First-principles data

According to DFT-r2SCAN, a (1 0 0) slab of potassium sodium iodide (KNa4I5) in I4/mmm, #139 (9.3 Å thick film) has a nearest-neighbor distance averaged over all atoms of 3.176 Å, a film thickness measured between the outermost atomic centers of 7.765 Å and a shortest interatomic distance of 3.088 Å.
At the DFT-r2SCAN level, the intermetallic LaMg4Ag2(1 0 0) surface in I4/mmm, #139 (remark: perhaps lowered by a distortion) shows a surface energy γ of 0.78 J m-2.
According to OFR2, a Fe_Cu center in intermetallic Hf3Cu2Zn3 in P-62m, #189 (1 of 6 replaced) (remark: doubtful: it includes the strain energy of another functional's geometry) has an energy of substitution of -0.57 eV.
According to DFT-HSE06, a Mg_Ti-N_O pair in anatase TiO2 in I41/amd, #141 (remark: Mg_Ti–N_O(+5) has rearranged away from the named sites; Mg_Ti–N_O(+5) may not be converged; shallow levels aren't counted) has a max. stable charge state of 5 e.
At the r2SCAN+rVV10 and r2SCAN level, SnInAsSe in P3m1, #156 (remark: signs depend on the cell's orientation) shows a piezoelectric tensor component e15 of 0.00 C m⁻², a piezoelectric tensor component e22 of 0.05 C m⁻², a piezoelectric tensor component e31 of 0.17 C m⁻² and a piezoelectric tensor component e33 of -0.09 C m⁻².
According to DFT-r2SCAN, BaRh2Ga2 in Fddd has a principal component of the electric field gradient at the barium site of 11.5 ×10²¹ V/m², a Ba quadrupolar asymmetry parameter ηQ of 0.95, a Ba quadrupolar coupling magnitude of 65.6 MHz, a highest-frequency Ba NQR line of 37.5 MHz, a principal component of the electric field gradient at the rhodium site of 8.51 ×10²¹ V/m² and a Rh quadrupolar asymmetry parameter ηQ of 0.00.
According to r2SCAN+U, MoBaAsO6 in P312, #149 has an in-plane (ab) hole effective mass of 3.0 m_0 and a mh* (∥ c) of 20 m_0.
According to HSE06 with spin–orbit coupling, holes in Au2SbS2 in C2/m, #12 has a Seebeck coefficient at 600 K and a carrier concentration of 1e+18 cm⁻³ of 679 μV K⁻¹, a Seebeck coefficient at 600 K and a carrier concentration of 1e+19 cm⁻³ of 482 μV K⁻¹, a Seebeck coefficient at 600 K and a carrier concentration of 1e+20 cm⁻³ of 296 μV K⁻¹ and a Seebeck coefficient at 600 K and a carrier concentration of 1e+21 cm⁻³ of 140 μV K⁻¹.